Task: estimate the r²SCAN result for AgBi2SbO6 in R3.
Answer: ε_s 31.0

Q: What does r²SCAN give for Sc2InSi in P2_1/m (remark: metallic, and in good metals electrons carry most of the heat)?
A: The ratio of bulk to shear moduli (K/G) is 1.74, the v_l is 5.65 km/s, the transverse acoustic velocity is 3.22 km/s, the mean acoustic wave velocity is 3.58 km/s, the Debye temperature θ_D is 385 K and the minimum lattice thermal conductivity is 0.88 W/(m K).

Task: estimate the r²SCAN result for Ni4CuN in C2/c.
Answer: mean ε2 over 800–2500 nm (interband only, no Drude term) 45

Q: What does GGA-PBEsol give for CoRu in P-3m1?
A: The theoretical bandgap energy is 0.00 eV.

Q: What does AM05 give for beta1-Ni3Si (biaxial ε_∥ = -1%, (110) plane)?
A: The DOS within ~0.2 eV of E_F is 0.547 states/eV per atom, the average band velocity magnitude at E_F is 1.509 10⁵ m/s, the E(ε) − E(0) is 2.459 meV/atom and the avg. in-plane stress (+ = tension) is -4.075 GPa.

Q: What does r2SCAN+rVV10 give for Rb2CeSc2Se6 in C2/m?
A: The hole effective mass along the a axis is 0.67 m_0, the hole effective mass along the b axis is 0.91 m_0 and the hole effective mass m_h* normal to the (001) plane is 40 m_0.

Q: What does r2SCAN+U give for Cu3SiO4 in I-42m?
A: The enthalpy of formation is -1.48 eV atom⁻¹.

Q: What does r2SCAN with spin–orbit coupling give for p-type carriers in BaB12H12 in P31c (remark: The holes are so heavy that they may hop rather than move in bands, which the calculation assumes)?
A: The Seebeck coefficient S at T = 300 K and doping concentration 1e+18 cm⁻³ is 800 μV K⁻¹, the Seebeck coefficient S at T = 300 K and doping concentration 1e+19 cm⁻³ is 602 μV K⁻¹, the Seebeck coefficient S at T = 300 K and doping concentration 1e+20 cm⁻³ is 403 μV K⁻¹ and the Seebeck coefficient S at T = 300 K and doping concentration 1e+21 cm⁻³ is 204 μV K⁻¹.

Task: estimate the r2SCAN+rVV10 result for WMoSe2S2 in Pmma.
Answer: rigidity modulus 38 GPa and Young's modulus 92 GPa

Q: What does r2SCAN+U give for hexagonal MnScO3?
A: The stiffness matrix element C11 is 252 GPa, the stiffness matrix element C12 is 155 GPa, the stiffness matrix element C13 is 128 GPa, the stiffness matrix element C33 is 385 GPa and the stiffness matrix element C44 is 108 GPa.

Q: What does SCAN give for TaAgCu2 in I4/mmm (on the lattice of TaRuCu2)?
A: The DOS within ~0.2 eV of E_F is 0.705 states/eV per atom and the average band velocity magnitude at E_F is 3.465 10⁵ m/s.

Q: What does r²SCAN give for Hg2Zn3S2Te3 (0 1 0) in Imm2 (6.4 Å thin film)?
A: The surface energy γ is 0.28 J/m².

Task: estimate the r²SCAN result for Dy3Sc2Se7 in C2/m (remark: 4f moments left out).
Answer: magnetization M 0.00 μB/atom

Q: What does r²SCAN give for SrLa2ZrO6 in R3?
A: The enthalpy of formation is -3.57 eV atom⁻¹.

Task: estimate the r²SCAN result for Y2Cu7In3 in P2/m.
Answer: wavelength at the reflectance minimum 530 nm and reflectance R(λ_dip) 43 %

Task: estimate the r²SCAN result for LaCu3Al2 in Cmcm.
Answer: wavelength at the reflectance minimum 650 nm and reflectance R(λ_dip) 52 %

Q: What does r²SCAN give for perovskite DyGaO3 (remark: without LO-TO splitting)?
A: The maximum zone-center phonon frequency (no LO-TO splitting) is 680 cm⁻¹.

Q: What does r²SCAN give for Mg3V2O8 in R-3m (at 300 K)?
A: The lattice contribution to the thermal conductivity along a within one grain of size 100 nm is 6.2 W/(m K), the intragranular κ_lat along the b axis (grain size 100 nm) is 6.2 W/(m K) and the lattice contribution to the thermal conductivity along c within one grain of size 100 nm is 6.5 W/(m K).

Q: What does BEEF-vdW give for Ta2W2Se6TeS in Cm?
A: The DOS within ~0.4 eV of E_F is 0.502 states/eV per atom.

Q: What does HSE give for C3H5N9O3 in P2_1?
A: The theoretical minimum vertical gap between the valence and conduction bands is 4.77 eV and the theoretical E_g (with SOC) is 4.77 eV.

Task: estimate the r2SCAN+rVV10 result for the (110) surface of cubic BAs in F-43m.
Answer: surface ionization potential 5.30 eV

Task: estimate the r²SCAN result for IrPdAl2 in P4/mmm.
Answer: mean atoms-in-molecules (AIM) basin volume for Ir 25.2 Å3, mean atoms-in-molecules (AIM) basin volume for Pd 20.0 Å3 and mean atoms-in-molecules (AIM) basin volume for Al 5.0 Å3

Q: What does rev-vdW-DF2 give for Ti2PtS4Se2 in Cm (remark: doubtful: the gap is so narrow that the bands may be inverted)?
A: The average electron effective mass is 1.03 m_0.

Q: What does r²SCAN give for Mg2AsH in P2_1/m?
A: The zz component of the As electric-field-gradient tensor in its principal axis system is -0.142 ×10²¹ V/m², the electric field gradient asymmetry η at the arsenic nucleus is 0.83, the absolute value of the nuclear quadrupole coupling constant of arsenic is 1.07 MHz, the highest-frequency As NQR line is 0.594 MHz, the zz component of the H electric-field-gradient tensor in its principal axis system is 1.08 ×10²¹ V/m² and the electric field gradient asymmetry η at the hydrogen nucleus is 0.06.

Q: What does r2SCAN with HSE06 band edges give for Li on the Cd site in HgCdO2 in C2/m (host decomposition products as atomic reservoirs) (remark: further charges may be stable; The perfect crystal gains by a distortion that a defect or a carrier set off in another calculation, so it is probably unstable at 0 K, and these numbers are for the undistorted form)?
A: The defect formation energy with E_F halfway between the VBM and CBM is 1.60 eV.

Q: What does r2SCAN+U give for Cs3UCl8 in P6_3mc?
A: The V/N is 34.6 Å^3/atom.

Q: What does PET-OMat-S (machine-learned potential) give for Na2Ca2AsP in P-4m2?
A: The Hill shear modulus is 22.84 GPa, the VRH-averaged elastic modulus E is 56.06 GPa, the C11 is 63.60 GPa, the C12 is 22.78 GPa, the C13 is 16.11 GPa and the C33 is 71.22 GPa.

Q: What does r²SCAN give for Sc2Pd9In in P4/mmm?
A: The unscreened Drude plasma energy is 3.92 eV, the smallest eigenvalue of the unscreened plasma frequency tensor is 2.96 eV, the lowest plasmon energy is 9.00 eV, the solar energy absorption of an opaque layer is 42 %, the daylight transmission at 10 nm thickness is 13 % and the hyperbolic bandwidth is 0.00 eV.

Q: What does r2SCAN+U give for Cr2ZrSbO8 in Cmmm?
A: The 3d-projected electron count per Cr site in the occupied bands is 4.0, the barycentre of the filled part of the Cr 3d band referenced to the Fermi energy is -2.68 eV, the 4d-projected electron count per Zr site in the occupied bands is 1.7, the barycentre of the filled part of the Zr 4d band referenced to the Fermi energy is -4.27 eV, the 5s-projected electron count per Sb site in the occupied bands is 0.7 and the barycentre of the filled part of the Sb 5s band referenced to the Fermi energy is -9.00 eV.

Task: estimate the HSE result for CaPtPb2O6 in Cmmm (+4.5% axial strain in the [100] direction).
Answer: lowest ω_opt(Γ) (< 0 if imaginary) 51.31 cm⁻¹

Q: What does r²SCAN give for Sc3AgAl2 in P4/mmm?
A: The 3d-projected electron count per Sc site in the occupied bands is 1.9, the barycentre of the filled part of the Sc 3d band referenced to the Fermi energy is -1.72 eV, the 4d-projected electron count per Ag site in the occupied bands is 9.7, the barycentre of the filled part of the Ag 4d band referenced to the Fermi energy is -5.30 eV, the 3p-projected electron count per Al site in the occupied bands is 2.5 and the barycentre of the filled part of the Al 3p band referenced to the Fermi energy is -2.50 eV.

Q: What does HSE give for MnCr2GeSe6 in R3?
A: The optical permittivity ε_opt is 14.9, the index of refraction (n) is 3.86, the Δn is 0.016, the below-bandgap Fresnel reflectance is 0.346 and the α_e is 41.1 Å³ per formula unit.